DFT results

Compound, Symmetry, Case, Functional, Cell volume per atom [A^3/atom]
ordered MgS0.5Te0.5, "P3m1, No. 156", -2% uniaxial strain along [0001], HSE06, 27.6